DFT results

crystal & space group & case & theory & result \\
\hline
V3Mn2C2 & I4/mmm, no. 139 & double counting: fixed, bands: pbesol, kelvin: 600 & PBEsol+DMFT at 600 K with a fixed double counting, paramagnetic & paramagnet's gap by DMFT 0.0 eV; mass enhancement by DMFT 1.80; electronic heat capacity coefficient γ by DMFT, per formula unit 37.9 mJ/(mol K²); paramagnet's largest lasting local moment along one axis by DMFT 0.90 μB; largest instantaneous local moment along one axis by DMFT 2.20 μB \\
Co2N (dicobalt nitride) & Cmmm, no. 65 & j: 0.44, double counting: fixed, bands: pbesol, kelvin: 600 & PBEsol+DMFT at 600 K with J = 0.44 eV and a fixed double counting, paramagnetic & paramagnet's gap by DMFT 0.0 eV; mass enhancement by DMFT 1.95; electronic heat capacity coefficient γ by DMFT, per formula unit 27.6 mJ/(mol K²); paramagnet's largest lasting local moment along one axis by DMFT 0.53 μB; largest instantaneous local moment along one axis by DMFT 1.47 μB \\
HfZrTi2Mn8 & P3m1, no. 156 & double counting: fixed, bands: r2scan, kelvin: 600 & r2SCAN+DMFT at 600 K with a fixed double counting, paramagnetic & paramagnet's gap by DMFT 0.0 eV; paramagnet's largest lasting local moment along one axis by DMFT 1.02 μB; largest instantaneous local moment along one axis by DMFT 2.34 μB \\
CrV2O7 & I-4m2 & double counting: following, bands: r2scan, kelvin: 600 & r2SCAN+DMFT at 600 K, paramagnetic & paramagnet's gap by DMFT 0.0 eV; lasting local moment by DMFT 1.86 μB; instantaneous local moment by DMFT 2.33 μB \\
HfCoGa2 & I4mm & - & r2SCAN+DMFT at 600 K with a fixed double counting, paramagnetic & paramagnet's gap by DMFT 0.0 eV; mass enhancement by DMFT 1.19; electronic heat capacity coefficient γ by DMFT, per formula unit 4.1 mJ/(mol K²); instantaneous local moment by DMFT 1.39 μB; lasting local moment by DMFT 0.19 μB \\
Y4Ni2Zn3 & Cmmm, no. 65 & double counting: fixed, bands: r2scan, kelvin: 600 & r2SCAN+DMFT at 600 K with a fixed double counting, paramagnetic & paramagnet's gap by DMFT 0.0 eV; mass enhancement by DMFT 1.03; electronic heat capacity coefficient γ by DMFT, per formula unit 14.6 mJ/(mol K²); paramagnet's largest lasting local moment along one axis by DMFT 0.03 μB; largest instantaneous local moment along one axis by DMFT 0.95 μB \\
Cu3Au-type MnZn3 & - & double counting: fixed, bands: r2scan, kelvin: 600 & r2SCAN+DMFT at 600 K with a fixed double counting, paramagnetic & paramagnet's gap by DMFT 0.0 eV; largest instantaneous local moment along one axis by DMFT 2.68 μB \\
Co3Pd & P63/mmc & - & PBEsol+DMFT at 600 K with a fixed double counting, paramagnetic & paramagnet's gap by DMFT 0.0 eV; mass enhancement by DMFT 2.78; electronic heat capacity coefficient γ by DMFT, per formula unit 99.8 mJ/(mol K²); largest instantaneous local moment along one axis by DMFT 1.72 μB; paramagnet's largest lasting local moment along one axis by DMFT 1.10 μB \\
Sc3FeGe3 & C2/m & - & r2SCAN+DMFT at 600 K with a fixed double counting, paramagnetic & paramagnet's gap by DMFT 0.0 eV; mass enhancement by DMFT 1.30; electronic heat capacity coefficient γ by DMFT, per formula unit 10.5 mJ/(mol K²); largest instantaneous local moment along one axis by DMFT 1.87 μB; paramagnet's largest lasting local moment along one axis by DMFT 0.55 μB \\
Mn7Al19 & P-3m1, no. 164 & double counting: fixed, bands: r2scan, kelvin: 600 & r2SCAN+DMFT at 600 K with a fixed double counting, paramagnetic & paramagnet's gap by DMFT 0.0 eV; paramagnet's largest lasting local moment along one axis by DMFT 1.88 μB; largest instantaneous local moment along one axis by DMFT 2.55 μB \\
TaNb3V2Se16S2 & Pm & double counting: fixed, bands: pbesol, kelvin: 400 & PBEsol+DMFT at 400 K with a fixed double counting, paramagnetic & paramagnet's gap by DMFT 0.0 eV; mass enhancement by DMFT 2.23; electronic heat capacity coefficient γ by DMFT, per formula unit 45.9 mJ/(mol K²); paramagnet's largest lasting local moment along one axis by DMFT 0.92 μB; largest instantaneous local moment along one axis by DMFT 1.96 μB \\
KBa7Ni8O24 & P-6m2, no. 187 & double counting: following, bands: r2scan, kelvin: 600 & r2SCAN+DMFT at 600 K, paramagnetic & paramagnet's gap by DMFT 0.0 eV; mass enhancement by DMFT 1.03; electronic heat capacity coefficient γ by DMFT, per formula unit 76.7 mJ/(mol K²); paramagnet's largest lasting local moment along one axis by DMFT 0.05 μB; largest instantaneous local moment along one axis by DMFT 1.17 μB \\
W7Mo & R-3m, no. 166 & - & r2SCAN+DMFT at 600 K with a fixed double counting, paramagnetic & paramagnet's gap by DMFT 0.0 eV; mass enhancement by DMFT 1.01; electronic heat capacity coefficient γ by DMFT, per formula unit 8.8 mJ/(mol K²); instantaneous local moment by DMFT 1.7 μB; lasting local moment by DMFT 0.06 μB \\
Mn2Be & I4/mcm, no. 140 & double counting: fixed, bands: pbesol, kelvin: 600 & PBEsol+DMFT at 600 K with a fixed double counting, paramagnetic & paramagnet's gap by DMFT 0.0 eV; mass enhancement by DMFT 1.56; electronic heat capacity coefficient γ by DMFT, per formula unit 10.6 mJ/(mol K²); paramagnet's largest lasting local moment along one axis by DMFT 0.44 μB; largest instantaneous local moment along one axis by DMFT 2.04 μB \\
Hf3V8Cr & P-4m2, no. 115 & double counting: fixed, bands: r2scan, kelvin: 600 & r2SCAN+DMFT at 600 K with a fixed double counting, paramagnetic & paramagnet's gap by DMFT 0.0 eV; mass enhancement by DMFT 1.37; instantaneous local moment by DMFT 2.69 μB \\
Ti2Co2NiCuIn2 & P4/nmm & double counting: fixed, bands: r2scan, kelvin: 600 & r2SCAN+DMFT at 600 K with a fixed double counting, paramagnetic & paramagnet's gap by DMFT 0.0 eV; paramagnet's largest lasting local moment along one axis by DMFT 0.48 μB; largest instantaneous local moment along one axis by DMFT 1.59 μB \\
Fe3Zn & Fm-3m, no. 225 & double counting: fixed, bands: r2scan, kelvin: 600 & r2SCAN+DMFT at 600 K with a fixed double counting, paramagnetic & paramagnet's gap by DMFT 0.0 eV; paramagnet's largest lasting local moment along one axis by DMFT 2.09 μB; largest instantaneous local moment along one axis by DMFT 2.47 μB \\
V5Mn4C2 & I4/mmm & double counting: fixed, bands: pbesol, kelvin: 600 & PBEsol+DMFT at 600 K with a fixed double counting, paramagnetic & paramagnet's gap by DMFT 0.0 eV; mass enhancement by DMFT 1.52; electronic heat capacity coefficient γ by DMFT, per formula unit 36.7 mJ/(mol K²); paramagnet's largest lasting local moment along one axis by DMFT 0.63 μB; largest instantaneous local moment along one axis by DMFT 2.10 μB \\
NiPdSi2 & P2_1/m, no. 11 & - & PBEsol+DMFT at 600 K with a fixed double counting, paramagnetic & paramagnet's gap by DMFT 0.0 eV; mass enhancement by DMFT 1.10; electronic heat capacity coefficient γ by DMFT, per formula unit 3.3 mJ/(mol K²); largest instantaneous local moment along one axis by DMFT 0.98 μB; paramagnet's largest lasting local moment along one axis by DMFT 0.02 μB \\
TiPd2Al3 & P4/mmm, no. 123 & - & PBEsol+DMFT at 600 K with a fixed double counting, paramagnetic & paramagnet's gap by DMFT 0.0 eV; mass enhancement by DMFT 1.14; electronic heat capacity coefficient γ by DMFT, per formula unit 7.5 mJ/(mol K²); instantaneous local moment by DMFT 1.643 μB; lasting local moment by DMFT 0.24 μB \\
Fe4GaS8 & F-43m, no. 216 & double counting: fixed, bands: pbesol, kelvin: 600 & PBEsol+DMFT at 600 K with a fixed double counting, paramagnetic & paramagnet's gap by DMFT 0.0 eV; mass enhancement by DMFT 1.63; electronic heat capacity coefficient γ by DMFT, per formula unit 34.4 mJ/(mol K²); paramagnet's largest lasting local moment along one axis by DMFT 0.59 μB; largest instantaneous local moment along one axis by DMFT 1.82 μB \\
Ru2O5 & C2/c & double counting: following, bands: pbesol, kelvin: 600 & PBEsol+DMFT at 600 K, paramagnetic & paramagnet's gap by DMFT 0.0 eV; mass enhancement by DMFT 1.32; electronic heat capacity coefficient γ by DMFT, per formula unit 12.2 mJ/(mol K²); paramagnet's largest lasting local moment along one axis by DMFT 0.35 μB; largest instantaneous local moment along one axis by DMFT 1.71 μB \\
Co4Pt & I4/m, no. 87 & - & r2SCAN+DMFT at 600 K with a fixed double counting, paramagnetic & paramagnet's gap by DMFT 0.0 eV; instantaneous local moment by DMFT 1.589 μB; lasting local moment by DMFT 0.68 μB \\
NiPd2Hg & P4/mmm, no. 123 & double counting: fixed, bands: r2scan, kelvin: 600 & r2SCAN+DMFT at 600 K with a fixed double counting, paramagnetic & paramagnet's gap by DMFT 0.0 eV \\